{"formula": "W4V2C3N3", "sg": "P3m1", "xc": "MS-PBEl", "volume of the conventional unit cell [Å³]": 118.7, "number of atoms in the cell": 12}
{"formula": "GaAs", "xc": "PBE+D3(BJ)", "volume of the conventional unit cell [Å³]": 184.8, "number of formula units Z": 4}
{"formula": "InPt", "sg": "P2_13", "xc": "r2SCAN meta-GGA", "volume of the conventional unit cell (8 atoms) [Å³]": 143.7}
{"formula": "BaAlSiH", "sg": "P3m1", "xc": "DFT (PBEsol)", "volume of the conventional unit cell [Å³]": 81.18, "number of formula units Z": 1, "volume per atom [Å³]": 20.30}
{"formula": "TiN", "xc": "r2SCAN meta-GGA", "volume of the conventional unit cell (Z = 4) [Å³]": 76.21}
{"formula": "Ba8RhAgAu2", "sg": "P2/m", "xc": "r2SCAN meta-GGA", "volume of the conventional unit cell [Å³]": 571.4, "number of atoms in the cell": 12}
{"formula": "SrGe4O9", "sg": "P321", "xc": "HSE06 hybrid DFT", "volume of the conventional unit cell (42 atoms) [Å³]": 537.2, "volume per atom [Å³]": 12.79}
{"formula": "jadarite LiNaHSiB3O8", "xc": "r²SCANh", "volume of the conventional unit cell (60 atoms) [Å³]": 587.4, "volume per atom [Å³]": 9.790}
{"formula": "Mg2Pb2SSe3", "sg": "P3m1", "xc": "PET-OMAD-S (machine-learned potential)", "volume of the conventional unit cell [Å³]": 243.5, "number of atoms in the cell": 8}
{"formula": "OsPt5", "sg": "Cmmm", "xc": "HSE06 hybrid DFT", "volume of the conventional unit cell [Å³]": 178.7, "number of formula units Z": 2}
{"formula": "Au6K4S5", "sg": "P31m", "xc": "PET-OMat-S (machine-learned potential)", "volume of the conventional unit cell [Å³]": 455.9, "number of atoms in the cell": 15}
{"formula": "YLaSiSe", "sg": "R3m", "xc": "OFR2", "volume of the conventional unit cell (hexagonal axes, 12 atoms) [Å³]": 317.4}
{"formula": "GaCu2Ag", "sg": "P4/mmm", "xc": "DFT (PBEsol)", "volume of the conventional unit cell (Z = 1) [Å³]": 54.04}
{"formula": "AlGaPSb", "sg": "Pmc2_1", "xc": "HISS+SOC", "volume of the conventional unit cell [Å³]": 192.8, "number of formula units Z": 2}
{"formula": "AlGa2N3", "sg": "P3m1", "xc": "DFT-LDA", "volume of the conventional unit cell [Å³]": 129.3, "number of atoms in the cell": 12}
{"formula": "Tc2Ti4C5", "sg": "P-3m1", "xc": "r2SCAN meta-GGA", "volume of the conventional unit cell (11 atoms) [Å³]": 114.9}